Simulation summary

Calculations on δ-Pd₂Al₃ with EAM (force field) yield a volume of the unit cell (Z = 1) of 88.52 Å³.
With r²SCAN, we obtain for Li₂TlBO₃ (C2/m, #12) a volume of the unit cell (28 atoms) of 431.2 Å³.
With GGA-PBEsol, we obtain for the Ti-Ta-Co compound TiTaCo (Fmmm, #69) a volume of the unit cell (24 atoms) of 350.3 Å³ and a volume per atom of 14.59 Å³.
Calculations on LiBeSb (lithium beryllium antimonide) (F4̄3m, #216) with r²SCAN yield a volume of the unit cell (12 atoms) of 219.1 Å³.
With r²SCAN, we obtain for Sr2MgRh2 (P4/mbm) a volume of the unit cell (10 atoms) of 240.3 Å³.
With r2SCAN+rVV10, we obtain for ordered TlBr₀.₂Cl₀.₈ (R3̄m, #166) a volume of the unit cell (hexagonal axes, 30 atoms) of 986.7 Å³.
Calculations on WGeSi (I4mm, #107) with GGA-PBE yield a volume of the unit cell (6 atoms) of 87.31 Å³.
Calculations on 3R-CaSi2 (R-3m) with GGA-PBEsol yield a volume of the unit cell (hexagonal axes, Z = 3) of 197.3 Å³ and a volume per atom of 21.92 Å³.
Calculations on La₂SiN₂S₂ (P1̄, #2) with r2SCAN+rVV10 yield a volume of the unit cell of 546.3 Å³ and a number of atoms in the cell of 28.
Calculations on MoCd₄S₂ (molybdenum cadmium sulfide) (P3m1, #156) with r2SCAN+rVV10 yield a volume of the unit cell of 140.6 Å³ and a number of atoms in the cell of 7.
With HSE, we obtain for Fe₃GaO₆ (iron gallium oxide) (P1̄, #2) a volume of the unit cell of 219.0 Å³ and a number of atoms in the cell of 20.
Calculations on K₂H(NH₂) (Cm, #8) with HSE06+D3 yield a volume of the unit cell of 186.0 Å³ and a number of formula units Z of 2.
With HSE, we obtain for Ba3SnS4O (R3m) a volume of the unit cell (hexagonal axes) of 824.1 Å³ and a number of atoms in the cell of 27.
Calculations on HfSi₃O₈ (Immm, #71) with r²SCAN yield a volume of the unit cell of 215.8 Å³, a number of atoms in the cell of 24 and a volume per atom of 8.991 Å³.
With rigid-ion Morse (force field), we obtain for Ba₂ZrTiO₆ (barium zirconium titanium oxide) (Amm2, #38) (remark: doubtful) a volume of the unit cell of 277.0 Å³ and a number of formula units Z of 2.
With GGA-PBE, we obtain for ZrCo2 (Fd-3m) a volume of the unit cell (Z = 8) of 326.9 Å³ and a volume per atom of 13.62 Å³.